Crystal  Space group  Theory  Result
Sn3Rh9Y3As2  P-62m, #189  r2SCAN  mean Bader basin volume (Y) 14.1 Å³; mean Bader basin volume (Rh) 18.7 Å³; mean Bader basin volume (Sn) 17.5 Å³; mean Bader basin volume (As) 15.2 Å³
AgHg2BSe4  I-4  r2SCAN+rVV10  band centre from the valence band top (filled shells, Se 4p) -3.11 eV
Sr2CdIrO6  C2/m  r2SCAN  distance to the next valence band of its spin 0.21 eV
GaMg2  Cmcm, #63  r2SCAN  field gradient Vzz (Ga) 4.53 ×10²¹ V/m²; field gradient's asymmetry (Ga) 0.08; quadrupole coupling size (Ga) 18.7 MHz; highest NQR line (Ga) 9.38 MHz
cesium hydroxide  Pnma, #62  r2SCAN  strongest infrared line 3595 cm-1; strongest infrared line's intensity 182 km/mol; total infrared intensity 888 km/mol; highest polar longitudinal frequency 3631 cm-1
Ta2Zr3Ge3  P6_3/mcm, #193  r2SCAN  electrons per atom (filled shells, Ge 4p) 3.0; band centre from the Fermi level (filled shells, Ge 4p) -3.52 eV
ordered MgTa0.25Nb0.75N2  R-3m, #166  r2SCAN  field gradient Vzz (Ta) -8.37 ×10²¹ V/m²; field gradient's asymmetry (Ta) 0.00; quadrupole coupling size (Ta) 642 MHz; highest NQR line (Ta) 138 MHz; field gradient Vzz (Nb) -3.44 ×10²¹ V/m²; field gradient's asymmetry (Nb) 0.00
Co2Ta4N  Fd-3m, #227  r2SCAN  mean linear thermal expansion (1000 K) 6.8 ppm/K; mean linear thermal expansion (1300 K) 6.9 ppm/K